DFT results

GaBAs2 (P-4m2) was studied in AM05, where its conventional cell volume equals 71.42 Å³ and its number of atoms in the cell equals 4.
Within GGA-PBEsol, Ag2 Fe1 Ni1 (P4mm, tetragonal) is found to have a unit cell volume of 55.33 Å³ and a number of formula units Z of 1.
Ge2 O5 Sb2 (P-3m1, trigonal) was studied in LDA, where its conventional cell volume (Z = 1) equals 126.0 Å³.
Within GGA-PBEsol, Al1 Pd2 Sr1 Zn1 (I-4m2, tetragonal) is found to have a conventional cell volume of 195.0 Å³ and a number of formula units Z of 2.
Ir3 Mn1 (C2/m, monoclinic) was studied in r²SCAN, where its conventional cell volume equals 112.2 Å³ and its number of formula units Z equals 2.
MnCu14Ge (P4/mmm) was studied in SevenNet-l3i5 (machine-learned potential), where its volume of the unit cell equals 196.9 Å³ and its number of atoms in the cell equals 16.
Ba4 Nb1 O12 Rh3 (R-3m, rhombohedral) was studied in r²SCAN, where its cell volume (hexagonal axes) equals 819.0 Å³ and its number of atoms in the cell equals 60.
Within BEEF-vdW, Al3 Ni2 Ta1 (P4/mmm, tetragonal) is found to have a cell volume (6 atoms) of 81.99 Å³ and a volume per atom of 13.66 Å³.
RbCu2IBr2 (Cmcm) was studied in r2SCAN+rVV10, where its cell volume V equals 691.7 Å³, its number of atoms in the cell equals 24 and its volume per atom equals 28.82 Å³.
In6AlAs6Bi (R3m) was studied in PET-MAD-S 1.6 (machine-learned potential), where its conventional cell volume (hexagonal axes, 42 atoms) equals 1210 Å³.
GaAlSb2 (P-4m2) was studied in SevenNet-0 (machine-learned potential), where its volume of the unit cell (4 atoms) equals 120.8 Å³ and its volume per atom equals 30.21 Å³.
Al1 Zr1 (P4/mmm, tetragonal) was studied in PET-OMAD-S (machine-learned potential), where its cell volume equals 37.55 Å³, its number of atoms in the cell equals 2 and its volume per atom equals 18.78 Å³.
Al5 Ru6 W1 (Cmmm, orthorhombic) was studied in r²SCAN, where its unit cell volume equals 324.9 Å³ and its number of formula units Z equals 2.
Within SevenNet-l3i5 (machine-learned potential), Ca2TiSnO6 (Pmm2) is found to have a cell volume of 130.3 Å³ and a number of atoms in the cell of 10.
Cu1 In1 S4 Sn1 (Imma, orthorhombic) was studied in GGA-PBEsol, where its volume of the conventional unit cell equals 571.6 Å³ and its number of formula units Z equals 4.
Within GGA-PBE, Ba2 O6 Te1 Zn1 (Fm-3m, cubic) is found to have a volume of the unit cell (Z = 4) of 564.1 Å³ and a volume per atom of 14.10 Å³.
Mo1 O10 Ti1 V2 (P4, tetragonal) was studied in r2SCAN+U, where its unit cell volume equals 178.9 Å³ and its number of formula units Z equals 1.
Within PW91, bct Sn (I4/mmm, tetragonal) is found to have a unit-cell volume (2 atoms) of 54.95 Å³.
Ca1 Mn2 O14 P4 (P1, triclinic) was studied in r2SCAN+U, where its volume of the conventional unit cell (21 atoms) equals 266.5 Å³ and its volume per atom equals 12.69 Å³.
Ba1 O8 Ti1 V2 (P-3m1, trigonal) was studied in GGA-PBEsol, where its cell volume equals 184.0 Å³, its number of atoms in the cell equals 12 and its volume per atom equals 15.33 Å³.
Cu16 P1 Se24 Sn7 Ta1 Te7 Zn8 (Cm, monoclinic) was studied in HSEsol, where its conventional cell volume (128 atoms) equals 3028 Å³ and its volume per atom equals 23.66 Å³.
Co3 Cu1 Ni2 Ta2 (Cmmm, orthorhombic) was studied in MACE-MPA-0 (machine-learned potential), where its volume of the unit cell (16 atoms) equals 197.8 Å³.
Within SevenNet-0+D3(BJ) (machine-learned potential), Ga4 S1 Se3 (P3m1, trigonal) is found to have a unit cell volume of 190.9 Å³, a number of atoms in the cell of 8 and a volume per atom of 23.86 Å³.
F4 Ga1 In1 (Cc, monoclinic) was studied in r²SCAN, where its conventional cell volume (24 atoms) equals 349.0 Å³.
Within r2SCAN+SOC, Bi2 Sr1 Zn2 (P-3m1, trigonal) is found to have a volume of the conventional unit cell (5 atoms) of 146.5 Å³.
β′-TaRu was studied in PET-OMat-S (machine-learned potential), where its unit cell volume equals 31.98 Å³ and its number of formula units Z equals 1.
Within rSCAN, As1 Be2 K2 P1 (P-6m2, hexagonal) is found to have a conventional cell volume of 130.0 Å³, a number of formula units Z of 1 and a volume per atom of 21.67 Å³.
Ag3 Cu2 Pt1 (Cm, monoclinic) was studied in GGA-PBEsol, where its cell volume V (Z = 2) equals 174.9 Å³.
Cu9 Mn2 Sb1 (P4/mmm, tetragonal) was studied in OFR2, where its cell volume equals 153.6 Å³ and its number of formula units Z equals 1.
LiMgAs (F-43m) was studied in GGA-PBE, where its volume of the unit cell (12 atoms) equals 238.7 Å³.
Cl9 Cu2 Fe1 K3 (P-3m1, trigonal) was studied in r2SCAN+U, where its volume of the unit cell equals 345.8 Å³, its number of atoms in the cell equals 15 and its volume per atom equals 23.05 Å³.
Sr5TeSe4 (I4/mmm) was studied in MACE-MPA-0 (machine-learned potential), where its cell volume equals 652.4 Å³ and its number of formula units Z equals 2.